Crystal, Symmetry, Case, Theory, Surface IP [eV]
monoclinic gallium vanadium molybdenum oxide Ga2VMoO6, "C2/c, no. 15", "(001)-oriented surface, 3 O termination above Ga, from the bulk band edges", hybrid DFT (HSE06), 5.20
orthorhombic cesium mercury germanide Cs2HgGe, "Cmcm, no. 63", (100)-oriented surface, DFT (r2SCAN), 1.30
Ca2Rh3O8, C2/m, "(110) surface, ending in O over O and Ca, from the bulk band edges", hybrid DFT (HSE06), 6.08
trigonal barium scandium tungsten oxide Ba3Sc2WO9, "P-3m1, no. 164", "(10-11)-oriented surface, BaO termination above ScO2, from the bulk band edges", DFT (r2SCAN), 5.44
triclinic magnesium titanium nitride Mg4TiN4, "P-1, no. 2", "(10-1)-oriented surface, Mg termination above N, Mg, N, Mg and MgN, from the bulk band edges", hybrid DFT (HSE06), 4.77
Zn2MnPd2O8, C2/m, "(31-1) surface, ending in O over O and PdO, from the bulk band edges", DFT (r2SCAN), 6.70
monoclinic NaNbO2F2, "P2_1/c, no. 14", "(10-1)-oriented surface, half a layer of F termination above half a layer of F and O, from the bulk band edges", DFT (r2SCAN), 8.68
monoclinic lead titanium oxide PbTi2O6, "C2/m, no. 12", (10-1)-oriented surface, DFT (r2SCAN), 7.28